When BaAu2SiTe4 (space group I-42m) is calculated with r2SCAN+rVV10, the spectral extent of optical hyperbolicity is 0.01 eV and the mean imaginary part of the interband dielectric function from 800 to 2500 nm is 3.8. We ran r2SCAN+rVV10 on AgGaTe2 (space group P3m1) (on the lattice of InGaTe2) (remark: without LO-TO splitting) and found that its ω_max(Γ) is 224 cm-1.